DFT results

CrV3Se6 (R3); r2SCAN meta-GGA; electrons per atom (filled shells, Cr 3d) 4.8; band centre from the Fermi level (filled shells, Cr 3d) -2.46 eV; electrons per atom (filled shells, V 3d) 3.7; band centre from the Fermi level (filled shells, V 3d) -1.83 eV; electrons per atom (filled shells, Se 4p) 4.6; band centre from the Fermi level (filled shells, Se 4p) -3.25 eV
In2PAs (Cm), (010) surface, 6.3 Å film; HSE06 hybrid DFT; surface energy 0.64 J/m2
Li2ZnSiO4 (P21/c), (021) surface, ending in 2 Li over 2 O, from the bulk band edges; HSE06 hybrid DFT; surface ionization energy 7.32 eV
trigonal Cd4 Mg1 S6 Zn1 (P3m1, no. 156); N12-SX; theoretical band gap 2.64 eV
orthorhombic B2 Rh2 Sr1 (Fddd, no. 70), mobile holes (h⁺); r²SCAN+SOC (remark: The undoped crystal's own electrons and holes change the coefficient by 10 μV/K or more up to 10²¹ per cm³ at 300 K, up to 10²¹ at 600 K and up to 10²¹ at 900 K, and the second set's often at heavier doping and lower temperature too. Those values hang on the overlap, and on giving electrons and holes the same relaxation time. r2SCAN can close a real gap. HSE06 gives these bands no gap); Seebeck coefficient at 300 K (doping 1e+18 per cm³) 13 μV/K; Seebeck coefficient at 300 K (doping 1e+19 per cm³) 13 μV/K; Seebeck coefficient at 300 K (doping 1e+20 per cm³) 13 μV/K; Seebeck coefficient at 300 K (doping 1e+21 per cm³) 17 μV/K
monoclinic Ag1 N2 O6 Rb1 (P2$_1$/c, no. 14); HSE06 hybrid DFT; theoretical least direct gap 4.33 eV; theoretical band gap with spin-orbit coupling 4.28 eV
monoclinic Au8 Zn3 (C2/m, no. 12); r2SCAN meta-GGA; volume 16.6 Å³/atom
tetragonal Se4 Sn1 Zn2 (I$\bar{4}$2m, no. 121); r²SCAN+rVV10; rms displacement along one axis at 298 K (Zn) 0.117 Å; rms displacement along one axis at 298 K (Sn) 0.103 Å; rms displacement along one axis at 298 K (Se) 0.105 Å